When Cu2 Mn3 O24 P6 Sn1 in P1, No. 1 is calculated with r2SCAN+U, the unit cell volume is 432.4 Å³ and the number of atoms in the cell is 36.
When C2 Ge1 Re6 Sn1 in P4/mmm, No. 123 is calculated with PBEsol, the unit cell volume is 136.8 Å³ and the number of formula units Z is 1.
When Al5 In3 Sb8 in Cm, No. 8 is calculated with PET-OMat-S (machine-learned potential), the unit cell volume is 1037 Å³ and the number of formula units Z is 2.
We ran MACE-MPA-0 (machine-learned potential) on Cd1 Te7 Zn6 in R3m, No. 160 and found that its unit cell volume (hexagonal axes, Z = 3) is 1293 Å³ and its volume per atom is 30.79 Å³.
When Mg4GaSn in P4/mmm is calculated with PBEsol, the unit cell volume (Z = 1) is 143.5 Å³.
We ran rMS-RPBEl on Sc3Ti3Ru2Al4 in I4/mmm and found that its unit cell volume (Z = 2) is 407.6 Å³.
We ran PBE on Cu1 In10 Mn3 in P6₃/mmc, No. 194 and found that its unit cell volume is 606.5 Å³ and its number of atoms in the cell is 28.
When Cd1 In2 O6 Si1 in R3, No. 146 is calculated with r2SCAN, the unit cell volume (hexagonal axes, 30 atoms) is 343.4 Å³ and the volume per atom is 11.45 Å³.
When Ca1 Mg3 S4 in Pmn2₁, No. 31 is calculated with HSE06, the unit cell volume is 391.4 Å³ and the number of formula units Z is 2.
We ran PET-OMat-S (machine-learned potential) on Au1 Bi1 Cu1 in P4/nmm, No. 129 (remark: doubtful: it relaxed to a cell whose proportions differ from the given one's by over 8%) and found that its unit cell volume is 121.0 Å³, its number of atoms in the cell is 6 and its volume per atom is 20.17 Å³.
When I1 K1 O6 Pt1 in P312, No. 149 is calculated with MACE-MPA-0 (machine-learned potential), the unit cell volume (9 atoms) is 145.9 Å³.
When Hg1 S2 Se2 Zn3 in Pm, No. 6 is calculated with r2SCAN, the unit cell volume (8 atoms) is 181.1 Å³.
We ran r2SCAN+rVV10 on Am1 Cl6 Cs2 in I4/mmm, No. 139 and found that its unit cell volume is 570.1 Å³, its number of atoms in the cell is 18 and its volume per atom is 31.67 Å³.
We ran r2SCAN+rVV10 on Cl1 F4 O2 Sb3 in P1̄, No. 2 and found that its unit cell volume is 366.4 Å³, its number of atoms in the cell is 20 and its volume per atom is 18.32 Å³.
We ran PET-OMat-S (machine-learned potential) on Ag1 Ni1 Y1 in Cmcm, No. 63 and found that its unit cell volume is 227.6 Å³ and its number of formula units Z is 4.
When Ga1 In1 P2 in P3m1, No. 156 is calculated with WC, the unit cell volume is 181.8 Å³, the number of formula units Z is 2 and the volume per atom is 22.73 Å³.
When Ca1 Nb2 O6 Sr1 in Pmn2₁, No. 31 is calculated with r2SCAN, the unit cell volume is 253.6 Å³ and the number of atoms in the cell is 20.
When ScGaO3 in R-3 is calculated with PET-OMat-S (machine-learned potential), the unit cell volume (hexagonal axes) is 330.5 Å³, the number of formula units Z is 6 and the volume per atom is 11.02 Å³.
We ran SevenNet-l3i5 (machine-learned potential) on Ca1 O6 Sr1 Zr2 in P4/mmm, No. 123 and found that its unit cell volume is 146.1 Å³ and its number of formula units Z is 1.
When chalcopyrite CuAlSe2 in I-42d is calculated with HSE06, the unit cell volume is 349.9 Å³ and the number of atoms in the cell is 16.
When Co3O4 in Fd-3m is calculated with PBE, the unit cell volume (Z = 8) is 531.7 Å³.
We ran LDA on Sc4 Se5 Te1 in C2, No. 5 and found that its unit cell volume is 473.1 Å³ and its number of formula units Z is 2.
When Ag1 Ba1 Sn1 in P6̄m2, No. 187 is calculated with r2SCAN, the unit cell volume is 185.6 Å³ and the number of atoms in the cell is 6.
When Hg1 Se2 Zn1 in P4̄m2, No. 115 is calculated with PBEsol+D3(BJ), the unit cell volume is 196.7 Å³ and the number of formula units Z is 2.
When Hf1 N6 Ta3 Zr2 in P6̄2m, No. 189 is calculated with PET-OMAD-S (machine-learned potential), the unit cell volume is 131.5 Å³ and the number of formula units Z is 1.
We ran PET-OMat-S (machine-learned potential) on MoTa2Nb4 in C2/m and found that its unit cell volume is 250.4 Å³ and its number of formula units Z is 2.
When NaGeN in P63mc is calculated with r2SCAN, the unit cell volume (6 atoms) is 84.55 Å³.
We ran PET-OMAD-S (machine-learned potential) on Zr2NbIr in Ama2 and found that its unit cell volume (16 atoms) is 292.5 Å³ and its volume per atom is 18.28 Å³.
When Mo2 Se6 W1 in Cm, No. 8 is calculated with PET-OMat-S+D3(BJ) (machine-learned potential), the unit cell volume is 356.2 Å³, the number of atoms in the cell is 18 and the volume per atom is 19.79 Å³.
When O9 Si4 Sr1 in C2, No. 5 is calculated with r2SCAN, the unit cell volume is 797.4 Å³, the number of formula units Z is 4 and the volume per atom is 14.24 Å³.
We ran PET-OMat-S (machine-learned potential) on Al4 Nb3 Ru8 Ti1 in R3̄m, No. 166 and found that its unit cell volume (hexagonal axes) is 705.2 Å³, its number of atoms in the cell is 48 and its volume per atom is 14.69 Å³.
When I3 Lu2 Sb1 Se3 in Cm, No. 8 is calculated with rev-vdW-DF2, the unit cell volume (Z = 2) is 608.0 Å³ and the volume per atom is 33.78 Å³.